| crystal | space group | method | result | measured |
|---|---|---|---|---|
| TiMnTlCl₆ | Cc | r2SCAN+U+rVV10 shifted to the HSE06 gap | static index of refraction (electronic only) 1.85; optical permittivity ε_opt 3.44; refractive index at 589 nm 1.91; birefringence in the long-wavelength limit 0.015; birefringence (λ = 589 nm) 0.019; direct-transition absorption onset at α = 1 × 10⁴ cm⁻¹ 2.81 eV | - |
| KTl2YCl6 | P21/c | r2SCAN+rVV10 shifted to the HSE06 gap | static index of refraction (electronic only) 1.83; optical permittivity ε_opt 3.36; refractive index at 589 nm 1.88; birefringence in the long-wavelength limit 0.019; birefringence (λ = 589 nm) 0.021; Abbe number 28 | - |
| ZrS₂ | R-3m | r2SCAN+rVV10 shifted to the HSE06 gap | static index of refraction (electronic only) 2.79; optical permittivity ε_opt 7.81; refractive index at 589 nm 3.22; birefringence in the long-wavelength limit 0.417; birefringence (λ = 589 nm) 0.622; direct-transition absorption onset at α = 1 × 10⁴ cm⁻¹ 2.54 eV | ZrS2 (CdI2 type, P-3m1): electronic permittivity 9.23 (in the basal plane, 298 K, infrared reflectance); ZrS2 (P-3m1): refractive index 1.74 (along c) |
| MgLa₂O₄ | I4/mmm | r2SCAN shifted to the HSE06 gap | static index of refraction (electronic only) 2.05; optical permittivity ε_opt 4.19; refractive index at 589 nm 2.09; birefringence in the long-wavelength limit 0.098; birefringence (λ = 589 nm) 0.103; Abbe number 37 | - |
| SnLa₃LiS₇ | P6₃ | r2SCAN shifted to the HSE06 gap | static index of refraction (electronic only) 2.49; optical permittivity ε_opt 6.19; refractive index at 589 nm 2.63; birefringence in the long-wavelength limit 0.003; birefringence (λ = 589 nm) 0.009; Abbe number 13 | - |
| CsIrO4 | I41/a | r2SCAN shifted to the HSE06 gap | static index of refraction (electronic only) 1.91; optical permittivity ε_opt 3.66; refractive index at 589 nm 2.04; birefringence in the long-wavelength limit 0.014; birefringence (λ = 589 nm) 0.033; direct-transition absorption onset at α = 1 × 10⁴ cm⁻¹ 2.35 eV | - |
| Ag₂Te₄O₁₁ | P-1 | r2SCAN shifted to the HSE06 gap | static index of refraction (electronic only) 2.21; optical permittivity ε_opt 4.86; refractive index at 589 nm 2.31; birefringence in the long-wavelength limit 0.099; birefringence (λ = 589 nm) 0.119; Abbe number 12 | - |
| CdH₂S₂O₈ | P2₁/c | r2SCAN+rVV10 shifted to the HSE06 gap | static index of refraction (electronic only) 1.62; optical permittivity ε_opt 2.64; refractive index at 589 nm 1.64; birefringence in the long-wavelength limit 0.022; birefringence (λ = 589 nm) 0.023; Abbe number 79 | - |
| CeLiNaF₆ | P-31c | r2SCAN shifted to the HSE06 gap | static index of refraction (electronic only) 1.51; optical permittivity ε_opt 2.28; refractive index at 589 nm 1.53; birefringence in the long-wavelength limit 0.063; birefringence (λ = 589 nm) 0.067; Abbe number 43 | - |
| NiHgAgF₆ | C2/c | r2SCAN+U shifted to the HSE06 gap | static index of refraction (electronic only) 1.83; optical permittivity ε_opt 3.34; refractive index at 589 nm 2.02; birefringence in the long-wavelength limit 0.168; birefringence (λ = 589 nm) 0.313; direct-transition absorption onset at α = 1 × 10⁴ cm⁻¹ 2.34 eV | - |
| PaZn₂Cs₃O₆ | P-3m1 | r2SCAN shifted to the HSE06 gap | static index of refraction (electronic only) 1.81; optical permittivity ε_opt 3.27; refractive index at 589 nm 1.85; birefringence in the long-wavelength limit 0.025; birefringence (λ = 589 nm) 0.030; Abbe number 30 | - |
| CsAu2F7 | C2/c | r2SCAN shifted to the HSE06 gap | static index of refraction (electronic only) 1.63; optical permittivity ε_opt 2.65; refractive index at 589 nm 1.65; birefringence in the long-wavelength limit 0.182; birefringence (λ = 589 nm) 0.200; Abbe number 34 | - |